Computed values

With r2SCAN, we obtain for Ba3Cu2Ga9 in Immm a CIE L* of 82, an a* coordinate in CIELAB color space of 1, a b* (CIELAB color) of 0.00 and a CIE 1976 a,b chroma of 1.
With r2SCAN, we obtain for AgCrUS4 in Imma a mean atomic volume of 21.9 Å³ per atom.
With r2SCAN+U, we obtain for a random alloy of Sr3VMnO7 in I4/mmm an enthalpy of mixing of -13.3 meV/atom, an interaction parameter Ω of -0.320 eV per shared site, a density of 5.23 g/cm3 and a deviation from Vegard's law, (V − V_Vegard)/V_Vegard of 3.2 %.
With r2SCAN, we obtain for α-eucryptite (AlLiSiO4) in R3 (remark: signs depend on the cell's orientation) an ionic contribution to the Pockels coefficient r33 of 0.04 pm/V, an ionic contribution to the Pockels coefficient r22 of -0.01 pm/V, an ionic contribution to the Pockels coefficient r51 of -0.01 pm/V, an ionic contribution to the Pockels coefficient r11 of -0.01 pm/V, an ionic contribution to the Pockels coefficient r13 of -0.01 pm/V and an ionic contribution to the Pockels coefficient r41 of 0.00 pm/V.
Calculations on Fe3B2 in Immm with r2SCAN yield a d_NN(B–B) of 1.73 angstrom and a Fe–B nearest-neighbor distance of 2.07 angstrom.
Calculations on YInGaAlN4 in Pm with PBEsol yield a low-frequency dielectric constant of 12.2.
With r2SCAN+rVV10, we obtain for CsRb2ScI6 in R3 a principal EFG component V_zz at the Cs site of 3.88 ×10²¹ V/m², an EFG asymmetry parameter η at the Cs site of 0.00, a Cs quadrupolar coupling magnitude of 0.322 MHz, a maximum cesium nuclear quadrupole resonance (NQR) frequency of 0.069 MHz, a principal EFG component V_zz at the Sc site of 0.026 ×10²¹ V/m² and an EFG asymmetry parameter η at the Sc site of 0.00.
With r2SCAN+rVV10, we obtain for C8H18O4S4 in C2/c an electron effective mass along a direction 20° from [100] of 12 mₑ, an electron effective mass along b of 16 mₑ and a m_e* (20° from c*) of 25 mₑ.
Experimentally, SnO2 (P42/mnm) has a refractive index of 2 (mean index) and a size of the birefringence of 0.096 (cassiterite (tetragonal)). Calculations on rutile tin(IV) oxide in P42/mnm (using the r²SCAN-relaxed structure) with r2SCAN with independent particles and HSE06's gap, at 589 nm yield a refraction index of 1.98 and a birefringence of 0.0736.
Calculations on ZrCrF6 in I4/mmm with r2SCAN+U shifted to the HSE06 gap yield a n(E ⊥ c) at 589 nm of 1.44 and a refractive index along the c axis at 589 nm of 1.45.
With PBEsol, we obtain for Ag2LiSbS4 in I-4 a lowest ω_opt(Γ) (< 0 if imaginary) of 27.70 cm⁻¹.
Calculations on PdNi5P2 in Immm with r2SCAN yield a CIE L* of 76, an a* coordinate in CIELAB color space of 1, a b* (CIELAB color) of 1 and a CIE 1976 a,b chroma of 1.